First-principles data

r²SCAN+SOC run on monoclinic C2H10Li2N2O8S2 in No. 15, hole carriers (remark: The holes are so heavy that they may hop rather than move in bands, which the calculation assumes) finished: Seebeck coefficient at 300 K and a carrier concentration of 1e+18 cm⁻³ = 832 μV/K, Seebeck coefficient at 300 K and a carrier concentration of 1e+19 cm⁻³ = 634 μV/K, Seebeck coefficient at 300 K and a carrier concentration of 1e+20 cm⁻³ = 436 μV/K, Seebeck coefficient at 300 K and a carrier concentration of 1e+21 cm⁻³ = 240 μV/K
SevenNet-0 (machine-learned potential) run on RuIrAu2 in I-4m2 finished: volume per atom = 16.0 Å3/atom